Computed values

hexagonal Hf₄C₂GeZn (space group P6̄m2, #187)
functional: r2SCAN
cell volume: 128.5 Å³
number of atoms in the cell: 8

tetragonal NaInSe₂ (space group I4̄2d, #122)
functional: HSE06
cell volume: 492.1 Å³
number of formula units Z: 4
volume per atom: 30.76 Å³

C8H4CuN4NiS4 (space group P42/mmc)
functional: r2SCAN+rVV10
cell volume: 746.2 Å³
number of atoms in the cell: 44

tetragonal W₂Ta₂Si₇Ge (space group I4mm, #107)
functional: HSEsol
cell volume (24 atoms): 332.5 Å³
volume per atom: 13.85 Å³

orthorhombic SnSiO₄ (space group Pnc2, #30)
functional: PBEsol
cell volume: 117.6 Å³
number of formula units Z: 2

trigonal Rb₂NaIrCl₆ (space group P3̄m1, #164)
functional: r2SCAN
cell volume (Z = 1): 284.9 Å³

orthorhombic ordered In₀.₂₅Ga₀.₇₅As (space group Amm2, #38)
functional: r2SCAN
cell volume: 386.6 Å³
number of atoms in the cell: 16

orthorhombic CaPtIn₄ (space group Cmcm, #63)
functional: PBE
cell volume: 585.6 Å³
number of atoms in the cell: 24
volume per atom: 24.40 Å³